Computed values

According to CHGNet 0.3.0 (machine-learned potential), Si3C [#164] (remark: doubtful: it relaxed to a cell whose proportions differ from the given one's by over 8%) has a unit-cell volume (Z = 2) of 111.6 Å³. According to r²SCAN, NaHf4Ru3Au2 [#123] has a unit-cell volume (10 atoms) of 182.4 Å³. At the MACE-MPA-0 (machine-learned potential) level, CaZnSeTe [#156] shows a unit-cell volume of 132.9 Å³ and a number of atoms in the cell of 4. At the r2SCAN+rVV10 level, Cr(SH)S [#160] shows a unit-cell volume (hexagonal axes) of 193.3 Å³, a number of formula units Z of 3 and a volume per atom of 16.11 Å³. According to r2SCAN+D3(BJ), VW3Se8 [#25] has a unit-cell volume (Z = 1) of 244.1 Å³ and a volume per atom of 20.34 Å³. According to PET-OMAD-S (machine-learned potential), LuCd2 [P6/mmm] has a unit-cell volume (3 atoms) of 67.26 Å³. According to r²SCAN, Li3ScNi2 [#6] has a unit-cell volume of 1317 Å³, a number of formula units Z of 13 and a volume per atom of 16.88 Å³. At the r²SCAN level, V2CSb [#194] shows a unit-cell volume of 108.4 Å³, a number of atoms in the cell of 8 and a volume per atom of 13.55 Å³.